Calculations on double perovskite tricalcium tungstate with r²SCAN yield a unit cell volume of 256.8 Å³, a number of atoms in the cell of 20 and a volume per atom of 12.84 Å³.
With HSE06, we obtain for BaNi3Si (P4/nmm, tetragonal) a unit cell volume (10 atoms) of 169.9 Å³ and a volume per atom of 16.99 Å³.
Calculations on AlIn4P2Sb3 (R3m, rhombohedral) with PBEsol yield a unit cell volume (hexagonal axes) of 889.6 Å³ and a number of formula units Z of 3.
With r²SCAN, we obtain for BeO7Si2Sr2 (P-42_1m, tetragonal) a unit cell volume of 300.2 Å³ and a number of atoms in the cell of 24.
With PET-OMat-S (machine-learned potential), we obtain for GdNi2Si2 (I4/mmm, tetragonal) a unit cell volume of 151.9 Å³ and a number of atoms in the cell of 10.
Calculations on Cl2F2KTi (P4/mmm, tetragonal) with MACE-MPA-0 (machine-learned potential) yield a unit cell volume (6 atoms) of 130.4 Å³.
With r²SCAN, we obtain for Zr2TiN4 (Fd-3m) a unit cell volume of 715.1 Å³ and a number of formula units Z of 8.
Calculations on ordered Sr0.5Ca0.5 (P4/mmm, tetragonal) with r²SCAN yield a unit cell volume (2 atoms) of 99.59 Å³.